{"formula": "yttrium oxytungstate", "sg": "P2/c, monoclinic", "xc": "r2SCAN meta-GGA", "remark": "without LO-TO splitting", "highest-frequency Γ mode without LO–TO splitting [1/cm]": 837}
{"formula": "Na3MnSiO4(BO3)", "sg": "P2_1/m, monoclinic", "xc": "r2SCAN+U", "largest spin magnetic moment in an atom-centered sphere [μ_B]": 2.67}
{"formula": "Sr2Au15In2", "sg": "R-3m, rhombohedral", "xc": "r2SCAN meta-GGA", "real relative permittivity (n² − k²) at 633 nm": -10, "absorptive part ε_2 of the complex permittivity for 633 nm light": 11}
{"formula": "Na4OsO5", "sg": "I4", "xc": "r2SCAN shifted to the HSE06 gap", "ordinary index n_o at 589 nm (E ⊥ c)": 0.03, "refractive index for 589 nm light polarised parallel to the c-axis": 1.01}
{"formula": "K2NaEuCl6", "sg": "R-3m, rhombohedral", "xc": "r2SCAN+rVV10 shifted to the HSE06 gap", "refractive index in the long-wavelength limit": 1.61, "ε_inf": 2.59, "optical constant n at 589 nm": 1.65, "Δn (long-wavelength limit)": 0.003, "optical birefringence at 589 nm": 0.011, "direct-transition absorption onset at α = 1 × 10⁴ cm⁻¹ [eV]": 2.69}
{"formula": "NiGaV3Se8", "sg": "R3m, rhombohedral", "xc": "r2SCAN meta-GGA", "volume [A^3/atom]": 20.8}
{"formula": "C17H14O4", "sg": "P-1", "xc": "r2SCAN+rVV10 shifted to the HSE06 gap", "calculated absorption onset relative to the band gap [eV]": 0.06, "direct-transition absorption onset at α = 10 × 10⁴ cm⁻¹ [eV]": 2.78, "absorption coefficient at 589 nm from direct transitions [per μm]": 0.00, "ideal PCE at 0.5 μm absorber thickness (direct transitions only) [%]": 9.1}
{"formula": "GaP(100)/hexagonal GaN(11-20) heterostructure", "xc": "r2SCAN+rVV10 with HSE06 band edges", "ΔE_v (film relative to the substrate) [eV]": 0.87, "ΔE_c (film relative to the substrate) [eV]": -0.12}
{"formula": "K3NaNp3Se8", "sg": "R-3m, rhombohedral", "case": "237Np Mössbauer effect", "xc": "r2SCAN+rVV10", "isomer shift at Np nuclei (NpAl2 standard) [mm/s]": 1}
{"formula": "Pd2Si(11-21)/WN(0001)", "xc": "r2SCAN+rVV10", "interfacial work of separation [J/m²]": 4.63, "closest atomic contact across the interface [angstrom]": 2.49, "CPD [eV]": -0.256}
{"formula": "MnCu8Zn2", "sg": "P-1, triclinic", "xc": "r2SCAN meta-GGA", "bulk modulus [GPa]": 143}
{"formula": "C12H26Cl4N2O2Pt", "sg": "P-1, triclinic", "xc": "r2SCAN+rVV10", "C24 [GPa]": 1.1, "C25 [GPa]": 0.3, "C26 [GPa]": -0.5, "C34 [GPa]": -0.2, "C35 [GPa]": -0.6, "C36 [GPa]": 0.4}